Calculated properties

According to Boltzmann equation in r²SCAN+U, LiIrMo3O8 (space group No. 186) (temperature: 300) has an isotropically averaged lattice contribution to the thermal conductivity at 300 K (DFT+U, r2SCAN functional) of 24.5 W/(m K), a κ_lat along the lowest-conductivity axis (T = 300 K, BTE, r²SCAN+U) of 20.03 W/(m K), a ratio of maximum to minimum directional lattice thermal conductivity at 300 K from the Boltzmann transport equation with r2SCAN+U of 1.33, an average phonon linewidth-to-frequency ratio at 300 K from the Boltzmann transport equation with r2SCAN+U of 0.46 % and a coherence fraction κC/κL at 300 K (r2SCAN+U, BTE) of 1.02 %.